First-principles data

tetragonal La<sub>2</sub>Cu<sub>4</sub>SnGe<sub>3</sub> [P-4m2]; r2SCAN; elastic constant (C11): 149 GPa; elastic constant (C12): 62.4 GPa; elastic constant (C13): 75.1 GPa; elastic constant (C33): 143 GPa; elastic constant (C44): 50.2 GPa; elastic constant (C66): 50.8 GPa
hexagonal LaNiAs [P-6m2]; r2SCAN; states at the Fermi level: 0.32 per eV per atom